Calculations on Ba3InRh3 [Cmcm] with r2SCAN yield a C44 of 17.7 GPa, a C55 of 18.3 GPa and a C66 of 17.8 GPa.

With r2SCAN, we obtain for AlCoNb6 [Pm-3] a C11 of 318 GPa, a C12 of 106 GPa and a C44 of 61.8 GPa.

With r2SCAN, we obtain for KMgCl3 [Pnma] a C11 of 57.7 GPa, a C12 of 25.0 GPa, a C13 of 23.8 GPa, a C22 of 57.2 GPa, a C23 of 26.4 GPa and a C33 of 51.8 GPa.

With r2SCAN, we obtain for Ni2P [Fm-3m] a C11 of 254 GPa, a C12 of 174 GPa and a C44 of 84.5 GPa.